WAg2Cu (P4/mmm, tetragonal)
functional: LDA
cell volume V: 57.96 Å³
number of atoms in the cell: 4

InAlTe2 (R-3m, rhombohedral)
functional: TM
volume of the unit cell (hexagonal axes): 327.9 Å³
number of atoms in the cell: 12

RuTaO4 (C2/m, monoclinic)
functional: r²SCAN
unit cell volume: 269.3 Å³
number of formula units Z: 4

Al2NP (P-4m2)
functional: RPBE
conventional cell volume (Z = 1): 61.42 Å³
volume per atom: 15.35 Å³